Calculated properties

Task: estimate the harmonic phonons (r2SCAN+U, with PBEsol+U's Born charges) result for MgNi4O8 in R-3m.
Answer: vibrational contribution to the entropy at T = 298 K from r2SCAN with a Hubbard U correction 172 J/(mol K), r2SCAN+U harmonic constant-volume heat capacity at 298 K 221 J/(mol K), lowest phonon frequency at cell-doubling wave vectors (r2SCAN+U, negative if imaginary) 67 cm⁻¹, ω_upper/ω_lower of the lowest-lying phonon gap (r2SCAN+U, 1 if none) 1, max. phonon frequency at q = 0 (r2SCAN+U, without NAC) 661 cm⁻¹ and imaginary soft-mode frequency from r2SCAN with a Hubbard U correction (most negative value, 0 if none) 0 cm⁻¹

Q: What does harmonic phonons (r2SCAN+U, with PBEsol+U's Born charges) give for Ni15Ti4O24 in P-3m1?
A: The vibrational contribution to the entropy at T = 298 K from r2SCAN with a Hubbard U correction is 740 J/(mol K), the r2SCAN+U harmonic constant-volume heat capacity at 298 K is 817 J/(mol K), the lowest phonon frequency at cell-doubling wave vectors (r2SCAN+U, negative if imaginary) is 41 cm⁻¹, the ω_upper/ω_lower of the lowest-lying phonon gap (r2SCAN+U, 1 if none) is 1.02, the max. phonon frequency at q = 0 (r2SCAN+U, without NAC) is 792 cm⁻¹ and the imaginary soft-mode frequency from r2SCAN with a Hubbard U correction (most negative value, 0 if none) is 0 cm⁻¹.

Task: estimate the r2SCAN+U, harmonic result for Ra2SrMoO6 in R-3.
Answer: vibrational contribution to the entropy at T = 298 K from r2SCAN with a Hubbard U correction 291 J/(mol K), lowest phonon frequency at cell-doubling wave vectors (r2SCAN+U, negative if imaginary) 42 cm⁻¹, ω_upper/ω_lower of the lowest-lying phonon gap (r2SCAN+U, 1 if none) 1.32, max. phonon frequency at q = 0 (r2SCAN+U, without NAC) 786 cm⁻¹, imaginary soft-mode frequency from r2SCAN with a Hubbard U correction (most negative value, 0 if none) 0 cm⁻¹ and lowest optical phonon frequency at Γ from r2SCAN+U (negative if imaginary) 21 cm⁻¹